Calculated properties

DFT-r2SCAN gives intermetallic MoPd3 [No. 139] a molybdenum electric field gradient (V_zz) of 1.83 ×10²¹ V/m², an EFG asymmetry parameter η at the Mo site of 0.00, a magnitude of the Mo quadrupole coupling constant of 0.971 MHz and a Mo NQR frequency ν_NQR (highest line) of 0.291 MHz.
DFT (LDA) gives Ge1 In4 S3 [No. 139] (+1% uniaxial strain along [100]) a mean density of states in a window of roughly ±0.2 eV centred on E_F of 0.256 states/eV per atom.
r²SCAN+U predicts that AgCrF6 [P-1] has a vibrational free energy at 50 K of 54 meV/atom, a vibrational free energy at 100 K of 51 meV/atom, a vibrational free energy at 200 K of 38 meV/atom, a vibrational free energy at 298 K of 17 meV/atom, a vibrational free energy at 600 K of -87 meV/atom and a vibrational free energy at 1000 K of -281 meV/atom.
DFT-r2SCAN predicts that magnesium indium gallium fluoride (MgInGaF6) [No. 149] (at 300 K) has a median v_g of heat-carrying phonons along the κ_max direction of 1.4 km s⁻¹ and a median relaxation time of heat-carrying phonons along the highest-κ direction of 1.1 ps.
DFT-HSE06 predicts that a nearest-neighbor O_i–B_Ge pair in Ge has a binding energy of the complex (B_Ge¹⁻ + O_i⁰ ⇌ (B_Ge-O_i)¹⁻, positive if bound) of 0.99 eV.
DFT-r2SCAN predicts that N_i diffusion in magnesium oxide (MgO) (singly negative) has a migration energy (E_m) for three-dimensional transport of 1.26 eV.
DFT-r2SCAN gives NaMg5CdInO8 [P1] a ΔE_f of -2.44 eV atom⁻¹.
DFT-r2SCAN predicts that intermetallic Pd5Pt6Zn [No. 71] has a C_abs/V of a small sphere in water (400–700 nm) of 13 μm²/μm³ and a C_abs/V of a small sphere in water (700–1350 nm) of 2.4 μm²/μm³.
r²SCAN+rVV10 with HSE06 band edges predicts that the NbAs(101) [I41md]/NdPO4(010) [P21/c] interface (remark: this method failed a lab check: a barrier's change between two metals on one substrate; 4f levels left out) has an electron barrier height of 3.21 eV and a hole barrier height of 4.31 eV.
PBEsol+SOC predicts that Sb2 Sc3 Te1 [No. 194] has a ρ (I ∥ a) at 300 K of 19 uOhm cm and a resistivity ρ_c at T = 300 K of 120 uOhm cm.
r²SCAN+SOC gives stannite-type Cu2ZnSnSe4 (remark: The undoped crystal's own electrons and holes change the coefficient by 10 μV/K or more up to 10¹⁹ per cm³ at 300 K, up to 10²⁰ at 600 K and up to 10²⁰ at 900 K, and the second set's often at heavier doping and lower temperature too. Those values, of which some even have their sign reversed, hang on the gap, and on giving electrons and holes the same relaxation time. r2SCAN usually makes a gap too narrow. HSE06 gives these bands a gap of 0.57 eV) a ratio of electrical conductivity to relaxation time at 300 K without doping of 0.59 ×10¹⁸ per Ω m s, a ratio of electrical conductivity to relaxation time at 600 K without doping of 1.9 ×10¹⁸ per Ω m s and a ratio of electrical conductivity to relaxation time at 900 K without doping of 4.3 ×10¹⁸ per Ω m s.
DFT-PBEsol gives TiPd2NiGe2 [P-4m2] a V/N of 14.8 Å³ per atom.
rVV10 predicts that I2 Mg2 Se1 [No. 164] has a conduction-band effective mass of 0.36 m_e.
DFT-r2SCAN predicts that Gd2 Mo1 O12 Se3 [No. 2] has an isochoric specific heat capacity (298 K) of 0.405 J/(g K).
r²SCAN+rVV10 predicts that a (0001) slab of potassium iridium selenide (KIrSe2) [No. 166] (remark: may be polar) has a surface energy of 1.12 J m-2.
DFT-r2SCAN predicts that Ba2AgF8 [Immm] (at 300 K) has an a-axis lattice thermal conductivity of a single 100 nm grain of 1.1 W/m-K, a lattice thermal conductivity along the b axis within a single 100 nm grain of 1.4 W/m-K and a lattice thermal conductivity κ_L of an individual 100 nm crystallite along the c axis of 0.89 W/m-K.
DFT-PBEsol predicts that intermetallic SrZn (001) [No. 62] (9.3 Å film) has a mean density of states in a window of roughly ±0.2 eV centred on E_F of 0.921 states/eV per atom.
r²SCAN+D3(BJ) predicts that 1T-NbTe2 (+2.25% uniaxial strain along [11-20]) has a lowest zone-center optical phonon frequency (negative if imaginary) of 111.8 1/cm.
DFT-r2SCAN gives intermetallic SrAg2Au3 [No. 63] a mean atoms-in-molecules (AIM) basin volume for Sr of 20.6 Å^3, a mean atoms-in-molecules (AIM) basin volume for Ag of 20.5 Å^3 and a mean atoms-in-molecules (AIM) basin volume for Au of 24.8 Å^3.
DFT-HSE06 predicts that a nearest-neighbor Co_i–In_Si pair in Si has a defect magnetic moment μ in the q = 0 state of 2 μB.
MACE-MPA-0 (machine-learned potential) predicts that C2 Li2 Mg1 O6 [No. 166] has a lowest zone-center optical phonon frequency (negative if imaginary) of -184.8 1/cm.
AMSET without the carriers' screening of phonons (r²SCAN's bands fitted to HSE06's, with spin-orbit coupling) gives Be2 Ge1 Sb4 Sn1 [No. 82] an AMSET carrier mobility at an n-type doping level of 10¹⁹ cm⁻³ and T = 900 K of 167 cm²/(V s).
r²SCAN+rVV10 predicts that barium gallium titanium sulfide (Ba2GaTiS5) [No. 36] has a compression modulus of 50 GPa.
DFT-HSE06 predicts that BaWNF5 [Pmn21] has a clamped-ion dielectric permittivity ε(∞) of 2.71, a frequency of the softest optical mode at the Brillouin-zone center of 37 1/cm and a top of the phonon spectrum at Γ with the LO–TO correction applied of 1091 1/cm.
r²SCAN+U predicts that lithium manganese oxide (Li7Mn5O12) [No. 2] has a ΔE_f of -2.17 eV atom⁻¹.
r²SCAN0 gives rock-salt MnO [Fm-3m] (remark: in its own antiferromagnetic order) a net spin moment of 0.00 μB per atom.
DFT-r2SCAN gives calcium copper fluoride (CaCuF4) [No. 14] a maximum local spin moment of 0.787 μB.
DFT-r2SCAN gives Cl1 Nb1 O8 Pb2 Se2 [No. 4] a wavenumber of the most intense Raman band of 723 1/cm, a percent of the area under the Raman spectrum due to the strongest band of 11, a differential Raman cross section per unit volume of the strongest line of 190 ×10⁻⁹ per cm per sr, a differential Raman cross section per unit volume summed over all lines of 1800 ×10⁻⁹ per cm per sr and an average electronic dielectric constant of 4.23.
DFT-r2SCAN gives samarium palladium germanide (SmPd2Ge2) [No. 139] a C_abs/V of a small sphere in water (400–700 nm) of 24 μm²/μm³ and a C_abs/V of a small sphere in water (700–1350 nm) of 6.7 μm²/μm³.
In the lab, Lu2 O2 S1 (P-3m1) shows a density of 8.9 g/cm³. DFT-r2SCAN predicts that Lu2 O2 S1 [No. 164] has an elastic shear modulus of 76.3 GPa, a modulus of elasticity of 193 GPa, a Poisson ratio (ν) of 0.27, a theoretical density of 8.95 g cm⁻³, a bulk modulus −V(∂P/∂V) of 137 GPa and an elastic anisotropy index Aᵁ of 0.15.
DFT-r2SCAN predicts that cesium sodium gallium iodide (Cs2NaGaI4) [No. 10] has a conduction-band effective mass of 0.56 m_e.
DFT-r2SCAN predicts that LaAg2SnSi [I4mm] has an average La Bader charge of 1.53 e, an average Ag Bader charge of -0.36 e, an average Sn Bader charge of -0.42 e and an average Si Bader charge of -0.39 e.